Computed values

Hg3 Mg1 Se4 (P-43m) by Boltzmann equation in r2SCAN => mean width of the phonons, as a share of their frequency, at 300 K by the Boltzmann equation in r2SCAN 10.20 %
Au2GaTe3 (Cc) by r2SCAN+rVV10 => elastic constant (C44) 9.5 GPa, elastic constant (C55) 13.8 GPa, elastic constant (C66) 17.6 GPa, elastic constant (C15) 7.3 GPa, elastic constant (C25) -6.6 GPa, elastic constant (C35) -1.2 GPa
Ir1 Ni8 Y3 (R-3m) by r2SCAN => states at Fermi level with spin-orbit coupling 0.75 per eV per atom, cohesive energy with spin-orbit coupling 5.02 eV/atom
As4 In7 N2 P1 (Imm2), neutral point defect P_In (site 5 of 7), 28-site supercell by r2SCAN => calculated gap between filled and empty levels 0.000 eV
Bi4 Ca1 O9 (P2/c), hole-type charge carriers by r2SCAN + SOC (remark: The undoped crystal's own electrons and holes change the coefficient by 10 μV/K or more up to 10¹⁸ per cm³ at 900 K, and the second set's often at heavier doping and lower temperature too. Those values hang on the gap, and on giving electrons and holes the same relaxation time. r2SCAN usually makes a gap too narrow. HSE06 gives these bands a gap of 2.13 eV) => Seebeck coefficient at 600 K (doping 1e+18 per cm³) 738 μV/K, Seebeck coefficient at 600 K (doping 1e+19 per cm³) 540 μV/K, Seebeck coefficient at 600 K (doping 1e+20 per cm³) 342 μV/K, Seebeck coefficient at 600 K (doping 1e+21 per cm³) 151 μV/K
Cs2CaZrTe4 (P2/m) by r2SCAN => shear modulus 16 GPa, Young's modulus 41 GPa
Ge8 Ni13 Zn1 (P3_121) by r2SCAN => states at the Fermi level per eV per atom of its element (Ni 3d) 0.52, states at the Fermi level per eV per atom of its element (Zn 3d) 0.010, states at the Fermi level per eV per atom of its element (Ge 4s) 0.050, states at the Fermi level per eV per atom of its element (Ge 4p) 0.27
Br1 H1 I1 Y1 (P-3m1), two-dimensional (2D) nanosheet, 2 ML by r2SCAN+D3(BJ) => cleavage energy 0.24 J/m2